NbAu [Pmma] | HSE06 | unit-cell volume (Z = 2) 68.70 Å³